Simulation summary

LaInTe2 (Amm2), p-type carriers by r2SCAN + spin-orbit coupling (remark: The undoped crystal's own electrons and holes change the coefficient by 10 μV/K or more up to 10¹⁹ per cm³ at 600 K and up to 10²⁰ at 900 K, and the second set's often at heavier doping and lower temperature too. Those values, of which some even have their sign reversed, hang on the gap, and on giving electrons and holes the same relaxation time. r2SCAN usually makes a gap too narrow. HSE06 gives these bands a gap of 0.41 eV) => Seebeck coefficient at 900 K (doping 1e+18 per cm³) -37 μV/K, Seebeck coefficient at 900 K (doping 1e+19 per cm³) 59 μV/K, Seebeck coefficient at 900 K (doping 1e+20 per cm³) 178 μV/K, Seebeck coefficient at 900 K (doping 1e+21 per cm³) 89 μV/K
YZrCu4Si4 (P4/mmm) by DFT (r2SCAN) => interband ε2 (3 eV) 13, interband ε2 (5 eV) 10
Cu3SbSe4 (I-42m), +2% uniaxial strain along [001] by AM05 => density of states within about 0.2 eV of the Fermi level 0.396 states/eV per atom, energy relative to the unstrained cell 1.032 meV/atom, uniaxial stress, positive in tension 0.699 GPa
ZrTi2PdO (I4/mcm) by DFT-LDA (remark: doubtful: it includes the strain energy of another functional's geometry) => energy of formation -1.56 eV per atom
ZrAu5Sb (P4/mmm) by DFT (PBEsol) => bulk modulus 121 GPa
hexagonal GaN (10-10) grown on hexagonal LiO (0001) by r2SCAN+rVV10 with HSE06 band edges => valence offset (film less substrate) 0.554 eV, conduction offset (film less substrate) -0.608 eV
ScZr2Ru (Imm2) by DFT (r2SCAN) => states at the Fermi level 0.64 per eV per atom
HfPoSe4 (P2/m) by r2SCAN+rVV10 shifted to the HSE06 gap => computed onset above band gap 0.26 eV, onset of direct absorption at 10 per μm 2.20 eV, direct absorption at 589 nm 5.3 per μm, efficiency of an ideal solar cell 0.5 μm thick by direct absorption 22.5 %
BaPtSn2Ge (I4mm) by DFT (r2SCAN) => states at the Fermi level 0.29 per eV per atom
Ca2ScWO6 (P21/c) by r2SCAN+U => field gradient Vzz (Ca) -2.53 ×10²¹ V/m², field gradient's asymmetry (Ca) 0.28, quadrupole coupling size (Ca) 2.50 MHz, highest NQR line (Ca) 0.531 MHz, field gradient Vzz (Sc) 2.92 ×10²¹ V/m², field gradient's asymmetry (Sc) 0.27
thortveitite-type Ca2As2O7, (110) surface plane by DFT (r2SCAN) => surface ionization energy 6.97 eV
VW3S4Te4 (P3m1) by TPSS => net moment 0.07 μB per atom